Computed values

Within PBEsol, Lu$_{6}$NbO$_{12}$ [R$\bar{3}$] is found to have a volume of the conventional unit cell (hexagonal axes, 57 atoms) of 716.5 Å³ and a volume per atom of 12.57 Å³.

Within r2SCAN, Er$_{2}$Mn$_{3}$Si [R$\bar{3}$m] is found to have a volume of the conventional unit cell (hexagonal axes) of 329.9 Å³ and a number of formula units Z of 3.

Within r2SCAN, La$_{5}$Ir$_{19}$P$_{12}$ [P$\bar{6}$2m] is found to have a volume of the conventional unit cell of 569.5 Å³, a number of formula units Z of 1 and a volume per atom of 15.82 Å³.

ScAgSSe [R3m] was studied in r2SCAN-L, where its volume of the conventional unit cell (hexagonal axes, 12 atoms) equals 269.0 Å³ and its volume per atom equals 22.42 Å³.

YZrCu$_{2}$Ga$_{2}$ [P$\bar{6}$m2] was studied in LDA, where its volume of the conventional unit cell equals 101.8 Å³ and its number of formula units Z equals 1.

Rb$_{3}$AlH$_{6}$ [Fm$\bar{3}$m] was studied in PET-OMat-S (machine-learned potential), where its volume of the conventional unit cell equals 704.3 Å³ and its number of atoms in the cell equals 40.

ZrO(NO3)2 [R-3] was studied in r2SCAN+rVV10, where its volume of the conventional unit cell (hexagonal axes) equals 2495 Å³, its number of formula units Z equals 18 and its volume per atom equals 13.86 Å³.

SrCaPd [F$\bar{4}$3m] was studied in r2SCAN, where its volume of the conventional unit cell equals 381.5 Å³ and its number of atoms in the cell equals 12.

Within MACE-MPA-0 (machine-learned potential), CsFeSb [P4/nmm] (remark: doubtful: it relaxed to a cell whose proportions differ from the given one's by over 8%) is found to have a volume of the conventional unit cell of 218.5 Å³, a number of atoms in the cell of 6 and a volume per atom of 36.41 Å³.

CuNiZn$_{2}$Si [P2/m] was studied in HSEsol, where its volume of the conventional unit cell (10 atoms) equals 131.2 Å³.

Within r2SCAN, Pd$_{4}$Sb [I4/m] is found to have a volume of the conventional unit cell (Z = 2) of 159.3 Å³.

Within optB88-vdW, ScNi$_{2}$ [Fd$\bar{3}$m] is found to have a volume of the conventional unit cell of 326.4 Å³, a number of formula units Z of 8 and a volume per atom of 13.60 Å³.